Computed values

r2SCAN with HSE06 band edges run on monoclinic W2LaRbO8 (space group C2/m, no. 12), N at the O position, Wyckoff position 4i (0.49, 0, 0.65) (remark: further charges may be stable) finished: unpaired-electron count n_unp at a net charge of +3 = 0.00, unpaired-electron count n_unp at a net charge of +1 = 0.00, unpaired-electron count n_unp at a net charge of 0 = 1, unpaired-electron count n_unp at a net charge of -1 = 0.00
r2SCAN with HSE06 band edges run on monoclinic Sn3Ba2O8 (space group C2/m, no. 12), K at the Ba position finished: unpaired-electron count n_unp at a net charge of +1 = 0.00, unpaired-electron count n_unp at a net charge of 0 = 1, unpaired-electron count n_unp at a net charge of -1 = 0.00